Simulation summary

Crystal  Symmetry  Functional  Remark  Bulk over shear modulus  Longitudinal sound speed [km/s]  Transverse sound speed [km/s]  Mean sound speed [km/s]  Debye temperature [K]  Minimum lattice thermal conductivity [W/(m K)]
Ti₄AlN₂  No. 63  r²SCAN  metallic, and in good metals electrons carry most of the heat  1.54  8.58  5.06  5.61  719  1.9